Formula	Symmetry	Case	Theory	Remark	Surface energy γ [J/m^2]
Ca₆Al₄Sb₇As(1 0 1) surface	Pm	-	r²SCAN	-	0.63
half-Heusler ScPtSb(1 1 0) surface	F4̄3m	-	r²SCAN	-	1.35
ScTi₂N(1 0 0) surface	Cmmm	outermost layer ScTi₂N, subsurface ScTi₂N	r²SCAN	-	1.66
Ag₃Au₂Sn(1 1 1) surface	Fddd	-	GGA-PBEsol	-	0.91
SrZrO₃(1 1 0) surface	C2/c	11.1 Å thick layer	HSE	-	1.57
Tl3AsS3	R3m	(0001) surface	r2SCAN+rVV10	-	0.32
KAg₂NbSe₄(1 2 0) surface	Ama2	-	r2SCAN+rVV10	-	0.19
Tm₂MgGe₂(1 1 0) surface	P4/mbm	outermost layer half a plane of Mg, subsurface Tm	r²SCAN	-	1.47
AgAlSeS(1 1 1̄) surface	Cc	-	r2SCAN+rVV10	-	0.61
pseudowollastonite-type BaGeO₃(1 1 0) surface	C2/c	-	r²SCAN	-	0.62
Au₄Ag₅In(1 0 0) surface	C2/m	14.5 Å thick layer	HSE12	doubtful: it includes the strain energy of another functional's geometry	0.98
Mg4RhPd2Au	R-3m	(11-20) surface, 4.5 Å film	r²SCAN	-	1.17
KPtF₆(112̄0) surface	R3̄	7.4 Å thick layer	N12	doubtful: it includes the strain energy of another functional's geometry	0.02
Hf₃OsCu₂(101̄0) surface	P3̄m1	-	r²SCAN	-	1.97
ZnIn₂Te₄(1 0 0) surface	I4̄	-	r2SCAN+rVV10	-	0.51
Ti2Pt3Cu3	R32	(10-10) surface, 10.1 Å film	GGA-PBEsol	-	2.14
Ce₃OsSi(0 0 1) surface	Fmmm	-	r²SCAN	-	1.14
Hf₂ZrN₄(1 0 0) surface	Pnma	-	r2SCAN+rVV10	-	2.08
ScTe	P63/mmc	(10-11) surface	r²SCAN	-	0.65
GaBNP(112̄0) surface	P3m1	7.9 Å thick layer	GGA-PBEsol	-	1.14
Sc₂SnN(112̄0) surface	R3̄m	4.9 Å thick layer	r²SCAN	-	1.55
Ru3Ir	Pmmn	(100) surface, 8.5 Å film	WC	doubtful: it includes the strain energy of another functional's geometry	2.94
Nb₄AlSiC₂(112̄0) surface	P6̄m2	7.8 Å thick layer	r²SCAN	-	2.57
BeZn₂Te₃(112̄0) surface	P3m1	8.4 Å thick layer	r²SCAN	-	0.31
CaNi2O5	Pmmn	(100) surface, 7.2 Å film	GGA-PBEsol	-	0.35
Ba₃Sr₂Pt(1 0 0) surface	Immm	8.8 Å thick layer	HSE	doubtful: it includes the strain energy of another functional's geometry	0.41
Ca₂Ni₃O₈(1 1 0) surface	C2/m	outermost layer O, subsurface O and Ca	r2SCAN+U	-	1.25
Ti3P	Pnma	(001) surface	GGA-PBEsol	-	2.36
Cs₃B₆H₁₂Se₄Br(112̄0) surface	P6₃mc	outermost layer Cs, subsurface 2 H and B₂H₂Se	r²SCAN	-	0.18
La₂₇Ir₁₇Si(1̄ 1 1) surface	P1	-	r²SCAN	-	0.78
double perovskite La₂MgIrO₆(0 1 1) surface	-	-	r²SCAN	-	1.53
orthorhombic MoB(1 1 1) surface	-	outermost layer B, subsurface Mo	r²SCAN	-	2.63